{"formula": "Ga2AlP3", "sg": "I-4m2, #119", "xc": "GFN1-xTB (tight binding)", "cell volume V (12 atoms) [Å³]": 265.4, "volume per atom [Å³]": 22.11}
{"formula": "Mn2NiCuSb2", "sg": "R3m, #160", "xc": "PET-OMat-S (machine-learned potential)", "cell volume V (hexagonal axes) [Å³]": 326.3, "number of formula units Z": 3}
{"formula": "BaIn2Te2Se2", "sg": "C2", "xc": "DFT (LDA)", "cell volume V [Å³]": 448.1, "number of atoms in the cell": 14}
{"formula": "ZrRh2", "sg": "Fd-3m, #227", "xc": "DFT-r2SCAN", "cell volume V (Z = 8) [Å³]": 393.6}